DFT results

formula	space group	method	remark	ΔE (vs. P6422 phase) [meV/atom]
VSi2	I4/mmm	HSE06	doubtful: it includes the strain energy of another functional's geometry	87.81